Computed values

KCu₃Ni₃Ga(P₂O₇)₄ [P1, #1] was studied in r2SCAN+U, where its total magnetic moment per atom equals 0.0 Bohr magnetons per atom.
Within r2SCAN, WNi3Pt12 [P4/mmm] is found to have a total magnetic moment per atom of 0.0 Bohr magnetons per atom.
Within r2SCAN+rVV10, KCu₂TcBr₈ [P1̄, #2] is found to have a total magnetic moment per atom of 0.0 Bohr magnetons per atom.
Na₂TcO₄ [Fd3̄m, #227] was studied in r2SCAN, where its total magnetic moment per atom equals 0.1 Bohr magnetons per atom.